HfZr2SnO8 (C222) by DFT (PBEsol) -> cell volume 336.4 Å³, number of atoms in the cell 24
Ag2Bi (P6/mmm) by PBE+D3(BJ) -> cell volume (3 atoms) 65.71 Å³
Zn4SeS3 (R3m) by hybrid DFT (HSE06) -> cell volume (hexagonal axes, 24 atoms) 497.5 Å³
Sr2PtH6 (Cmce) by DFT (r2SCAN) -> cell volume 434.9 Å³, number of formula units Z 4